| Crystal | Space group | Theory | Total spin moment [μB per formula unit] |
|---|---|---|---|
| Na<sub>3</sub>Mg<sub>2</sub>SbS<sub>6</sub> | C2/m | HSE06 | 0.00 |